Calculated properties

With DFT-r2SCAN, we obtain for Ba₃In₂ (space group C2/c) (remark: metallic, and in good metals electrons carry most of the heat) a Pugh's ductility index (B/G) of 2.28, a compressional wave velocity of 2.58 km s⁻¹, a transverse speed of sound of 1.36 km s⁻¹, a Debye-averaged speed of sound of 1.52 km s⁻¹, a θ_Debye of 130 K and a theoretical minimum κ_L of 0.24 W m⁻¹ K⁻¹.
Calculations on CdGaAsS (space group R3m) with DFT-r2SCAN yield a Pugh's ductility index (B/G) of 2.13, a compressional wave velocity of 4.62 km s⁻¹, a transverse speed of sound of 2.48 km s⁻¹, a Debye-averaged speed of sound of 2.77 km s⁻¹, a θ_Debye of 286 K and a theoretical minimum κ_L of 0.64 W m⁻¹ K⁻¹.
Calculations on nickel phosphorus triselenide (space group R3̄) with r²SCAN+rVV10 yield a Pugh's ductility index (B/G) of 1.63, a compressional wave velocity of 3.58 km s⁻¹, a transverse speed of sound of 2.08 km s⁻¹, a Debye-averaged speed of sound of 2.30 km s⁻¹, a θ_Debye of 247 K and a theoretical minimum κ_L of 0.56 W m⁻¹ K⁻¹.
Calculations on DyAsTe (space group Pnma) with DFT-r2SCAN yield a Pugh's ductility index (B/G) of 1.49, a compressional wave velocity of 4.08 km s⁻¹, a transverse speed of sound of 2.43 km s⁻¹, a Debye-averaged speed of sound of 2.69 km s⁻¹, a θ_Debye of 273 K and a theoretical minimum κ_L of 0.58 W m⁻¹ K⁻¹.
Calculations on gallium tantalate (space group C2/m) with DFT-r2SCAN yield a Pugh's ductility index (B/G) of 2.78, a compressional wave velocity of 6.46 km s⁻¹, a transverse speed of sound of 3.19 km s⁻¹, a Debye-averaged speed of sound of 3.58 km s⁻¹, a θ_Debye of 460 K and a theoretical minimum κ_L of 1.3 W m⁻¹ K⁻¹.
With DFT-r2SCAN, we obtain for GaAlP2 (space group P-4m2) a Pugh's ductility index (B/G) of 1.64, a compressional wave velocity of 7.08 km s⁻¹, a transverse speed of sound of 4.11 km s⁻¹, a Debye-averaged speed of sound of 4.56 km s⁻¹, a θ_Debye of 496 K and a theoretical minimum κ_L of 1.1 W m⁻¹ K⁻¹.
With DFT-r2SCAN, we obtain for Pd₃Pb₂As (space group Cmc2₁) (remark: metallic, and in good metals electrons carry most of the heat) a Pugh's ductility index (B/G) of 3.11, a compressional wave velocity of 3.56 km s⁻¹, a transverse speed of sound of 1.69 km s⁻¹, a Debye-averaged speed of sound of 1.90 km s⁻¹, a θ_Debye of 208 K and a theoretical minimum κ_L of 0.52 W m⁻¹ K⁻¹.
With DFT-r2SCAN, we obtain for BaCaAu₃ (space group Cmcm) (remark: metallic, and in good metals electrons carry most of the heat) a Pugh's ductility index (B/G) of 2.70, a compressional wave velocity of 2.86 km s⁻¹, a transverse speed of sound of 1.42 km s⁻¹, a Debye-averaged speed of sound of 1.60 km s⁻¹, a θ_Debye of 158 K and a theoretical minimum κ_L of 0.35 W m⁻¹ K⁻¹.
Calculations on Fe₃Rh₄Zn (space group R3̄m) with DFT-r2SCAN (remark: metallic, and in good metals electrons carry most of the heat) yield a Pugh's ductility index (B/G) of 2.02, a compressional wave velocity of 5.93 km s⁻¹, a transverse speed of sound of 3.24 km s⁻¹, a Debye-averaged speed of sound of 3.61 km s⁻¹, a θ_Debye of 452 K and a theoretical minimum κ_L of 1.2 W m⁻¹ K⁻¹.
With DFT-r2SCAN, we obtain for calcium diselenite (space group Pbcn) a Pugh's ductility index (B/G) of 2.28, a compressional wave velocity of 4.50 km s⁻¹, a transverse speed of sound of 2.37 km s⁻¹, a Debye-averaged speed of sound of 2.65 km s⁻¹, a θ_Debye of 310 K and a theoretical minimum κ_L of 0.80 W m⁻¹ K⁻¹.
With DFT-r2SCAN, we obtain for Sc₃MgZr₂ (space group P4/mmm) (remark: metallic, and in good metals electrons carry most of the heat) a Pugh's ductility index (B/G) of 2.01, a compressional wave velocity of 5.06 km s⁻¹, a transverse speed of sound of 2.77 km s⁻¹, a Debye-averaged speed of sound of 3.09 km s⁻¹, a θ_Debye of 320 K and a theoretical minimum κ_L of 0.71 W m⁻¹ K⁻¹.
Calculations on La₄C₂Br₅ (space group Immm) with r²SCAN+rVV10 (remark: metallic, and in good metals electrons carry most of the heat) yield a Pugh's ductility index (B/G) of 1.99, a compressional wave velocity of 3.39 km s⁻¹, a transverse speed of sound of 1.86 km s⁻¹, a Debye-averaged speed of sound of 2.08 km s⁻¹, a θ_Debye of 205 K and a theoretical minimum κ_L of 0.44 W m⁻¹ K⁻¹.
Calculations on Y₄RhSe₃ (space group Cmmm) with DFT-r2SCAN (remark: metallic, and in good metals electrons carry most of the heat) yield a Pugh's ductility index (B/G) of 1.90, a compressional wave velocity of 4.53 km s⁻¹, a transverse speed of sound of 2.52 km s⁻¹, a Debye-averaged speed of sound of 2.80 km s⁻¹, a θ_Debye of 288 K and a theoretical minimum κ_L of 0.63 W m⁻¹ K⁻¹.
Calculations on Ti₄Nb₃ (space group I4/mmm) with DFT-r2SCAN (remark: metallic, and in good metals electrons carry most of the heat) yield a Pugh's ductility index (B/G) of 4.45, a compressional wave velocity of 5.10 km s⁻¹, a Debye-averaged speed of sound of 2.40 km s⁻¹, a θ_Debye of 274 K and a theoretical minimum κ_L of 0.77 W m⁻¹ K⁻¹.
Calculations on monoclinic cupric fluoride (space group P2₁/c) with DFT-r2SCAN yield a Pugh's ductility index (B/G) of 2.78, a compressional wave velocity of 5.05 km s⁻¹, a transverse speed of sound of 2.49 km s⁻¹, a Debye-averaged speed of sound of 2.80 km s⁻¹, a θ_Debye of 369 K and a theoretical minimum κ_L of 1.1 W m⁻¹ K⁻¹.
Calculations on AgGaSiSe₄ (space group I4̄) with r²SCAN+rVV10 yield a Pugh's ductility index (B/G) of 2.00, a compressional wave velocity of 3.66 km s⁻¹, a transverse speed of sound of 2.00 km s⁻¹, a Debye-averaged speed of sound of 2.23 km s⁻¹, a θ_Debye of 230 K and a theoretical minimum κ_L of 0.51 W m⁻¹ K⁻¹.